formula & space group & functional & result \\
\hline
Ir$_{4}$As$_{4}$Se$_{3}$S & R3, #146 & DFT (PBEsol) & unit cell volume (hexagonal axes) 615.7 Å³; number of formula units Z 3 \\
Nb$_{31}$VGe$_{15}$B & Cm, #8 & r2SCAN meta-GGA & volume of the conventional unit cell 1615 Å³; number of atoms in the cell 96 \\
LiScHfO$_{4}$ & P2/m, #10 & HSE06 hybrid DFT & cell volume V 86.52 Å³; number of formula units Z 1 \\
Ti$_{3}$S$_{2}$Se$_{4}$ & P$\bar{3}$m1, #164 & rVV10 & unit cell volume (9 atoms) 194.1 Å³ \\
La$_{2}$Ir$_{2}$Ag & Cmmm, #65 & MACE-MPA-0 (machine-learned potential) & volume of the unit cell (Z = 2) 242.0 Å³ \\
La$_{3}$Ag$_{4}$Sn$_{2}$Ge$_{2}$ & Immm, #71 & r2SCAN meta-GGA & unit cell volume 521.8 Å³; number of atoms in the cell 22 \\
Nb3WS8 & R-3m & rev-vdW-DF2 & cell volume V (hexagonal axes) 684.8 Å³; number of formula units Z 3; volume per atom 19.02 Å³ \\
Ti2CoIrSb2 & P-4m2 & PET-OMat-S (machine-learned potential) & volume of the conventional unit cell (6 atoms) 110.5 Å³ \\